Calculated properties

With r2SCAN meta-GGA, we obtain for CoNi₂Ti (Amm2) a net magnetic moment of 0.23 μB per atom.
Calculations on C₁₆H₆O₁₀Ti₂ (I4₁22) with r2SCAN+rVV10 yield a hydrostatic bulk modulus of 38.3 GPa.
With r2SCAN meta-GGA, we obtain for NbPSc (Pnma) a unscreened plasma energy of free electrons of 2.90 eV, a least unscreened plasma energy over polarisations of 2.25 eV, a lowest plasmon of 18.85 eV, a sunlight absorbed by an opaque piece of 48 %, a daylight through a 10 nm film of 23 % and a width of hyperbolic range of 0.00 eV.
With r2SCAN meta-GGA, we obtain for Al₂La₆Rh (P6̄2m) an electrons per atom (filled shells, Al 3p) of 2.0 and a band centre from the Fermi level (filled shells, Al 3p) of -1.17 eV.